Formula  Space group  Method  Reflectance dip wavelength [nm]  dip reflectivity R$_{dip}$ [%]
tetragonal Mg$_5$ScLa$_2$  I4/mmm, tetragonal  r²SCAN  660  62
SrZr3N4  P63/mmc  r²SCAN  430  12
orthorhombic NiTaAs$_2$  Pnma, orthorhombic  r²SCAN  410  42
hexagonal AlInCa  P$\bar{6}$m2, hexagonal  r²SCAN  430  50
tetragonal IrYBN  P4/nmm, tetragonal  r²SCAN  490  28
tetragonal Pd$_2$La$_2$Te  P4/mbm, tetragonal  r2SCAN+rVV10  510  40
LiIrIn2  Fm-3m  r²SCAN  480  38
EuPt2H6  P4/mmm  r²SCAN  390  21
La6P2Te3Se  C2/m  r2SCAN+rVV10  680  10
MgHfNiPt  F-43m  r²SCAN  520  36
tetragonal Pd$_2$FeMg  P4/mmm, tetragonal  r²SCAN  420  47
YMgGa4  P-6m2  r²SCAN  550  62